DFT results

BaSrVF6 in P-31c, trigonal | r²SCAN+U | splitting between the top valence band and the next same-spin band: 0.00 eV
Ba2CrNbS6 in C2/m, monoclinic | r2SCAN | splitting between the top valence band and the next same-spin band: 0.00 eV
Cs2PbNp2Se6 in C2/m | r²SCAN+rVV10 | splitting between the top valence band and the next same-spin band: 0.01 eV
CsRbHg2F8 in I-4, tetragonal | r2SCAN | splitting between the top valence band and the next same-spin band: 0.16 eV
CaMnTi2O6 in P42mc, tetragonal | r²SCAN+U | splitting between the top valence band and the next same-spin band: 0.49 eV
PbNpO2(TeO3)2 in C2/m, monoclinic | r²SCAN+rVV10 | splitting between the top valence band and the next same-spin band: 0.28 eV
KNaOsCl6 in P312, trigonal | r²SCAN+rVV10 | splitting between the top valence band and the next same-spin band: 0.48 eV
Cs2MnAuS4 in Amm2, orthorhombic | r²SCAN+rVV10 | splitting between the top valence band and the next same-spin band: 0.00 eV
Rb2TaI2Br4 in Fmmm, orthorhombic | r²SCAN+rVV10 | splitting between the top valence band and the next same-spin band: 1.53 eV
KBeUS4 in P21/m, monoclinic | r2SCAN | splitting between the top valence band and the next same-spin band: 0.23 eV
Mg2FeMoO6 in P1, triclinic | r²SCAN+U | splitting between the top valence band and the next same-spin band: 1.07 eV
RbBa2IrO4 in I4/mmm | r2SCAN | splitting between the top valence band and the next same-spin band: 0.33 eV
CuMgP2O7 in P-1, triclinic | r2SCAN | splitting between the top valence band and the next same-spin band: 0.00 eV
Ba2AlWO6 in I4/mmm, tetragonal | r²SCAN+U | splitting between the top valence band and the next same-spin band: 1.85 eV
Gd2ZrO5 in Cmcm, orthorhombic | r2SCAN | splitting between the top valence band and the next same-spin band: 0.22 eV
Cs2LiPuCl6 in Fm-3m | r²SCAN+rVV10 | splitting between the top valence band and the next same-spin band: 0.21 eV | absolute energy difference between the majority- and minority-spin VBMs: 2.41 eV
K3LaCe2S6 in C2/m, monoclinic | r²SCAN+rVV10 | splitting between the top valence band and the next same-spin band: 0.00 eV | absolute energy difference between the majority- and minority-spin VBMs: 2.09 eV
PuF4 in Fmmm, orthorhombic | r²SCAN+rVV10 | splitting between the top valence band and the next same-spin band: 0.25 eV
La2FeN3 in Immm, orthorhombic | r2SCAN | splitting between the top valence band and the next same-spin band: 0.13 eV
Tl2MnAcCl8 in P-1 | r²SCAN+U+rVV10 | splitting between the top valence band and the next same-spin band: 0.01 eV
KNpH2F8 in P-1, triclinic | r²SCAN+rVV10 | splitting between the top valence band and the next same-spin band: 0.36 eV | absolute energy difference between the majority- and minority-spin VBMs: 2.40 eV
CsCuZnF6 in P312, trigonal | r2SCAN | splitting between the top valence band and the next same-spin band: 0.00 eV
FeWO4 in Cmmm | r²SCAN+U | splitting between the top valence band and the next same-spin band: 1.33 eV
Tl2MnZr2S6 in C2/m, monoclinic | r²SCAN+rVV10 | splitting between the top valence band and the next same-spin band: 0.01 eV